First-principles data

According to PET-OMat-S (machine-learned potential), Pt2Rh3Cr in Cm, monoclinic has a unit cell volume (Z = 2) of 170.1 Å³.
According to r2SCAN, Zn3Se2Te in C222 has a unit cell volume of 590.5 Å³ and a number of formula units Z of 4.
According to PBEsol, Sr2HfSe4 in I4/mmm has a unit cell volume (Z = 2) of 400.2 Å³.
At the PBEsol level, Cd4Se3Te in P3m1, trigonal shows a unit cell volume of 237.5 Å³, a number of formula units Z of 1 and a volume per atom of 29.69 Å³.
According to HSE06, V3HfO9 in Ama2, orthorhombic has a unit cell volume (Z = 4) of 994.2 Å³ and a volume per atom of 19.12 Å³.
According to r2SCAN, Nb4Co3Rh in Fmm2 has a unit cell volume (32 atoms) of 462.0 Å³ and a volume per atom of 14.44 Å³.
According to PBE, Ga3AlCu4O8 in P-3m1, trigonal has a unit cell volume of 178.1 Å³ and a number of atoms in the cell of 16.
According to rev-vdW-DF2, PtSnSSe3 in Pm, monoclinic has a unit cell volume (12 atoms) of 273.2 Å³.